PET-OMat-S (machine-learned potential) gives cubic indium(II) telluride in #225 a unit cell volume (Z = 4) of 249.1 Å³ and a volume per atom of 31.14 Å³.
hybrid DFT (HSE06) predicts that Pd2Ga3 in P-3m1 has a cell volume V (5 atoms) of 81.36 Å³.